First-principles data

1. BrCl₅Ni₂Tl₂ in P4/mmm, #123: r²SCAN+rVV10 magnetic moment per formula unit 0.00 μB
2. K2NiF4-type Ca₂O₄Si: DFT-r2SCAN magnetic moment per formula unit 0.00 μB
3. BeB2O4 in I-4: DFT-r2SCAN magnetic moment per formula unit 0.00 μB
4. scheelite-type AsErO₄: DFT-HSE06 (remark: another spin order may be lower) magnetic moment per formula unit 3.0 μB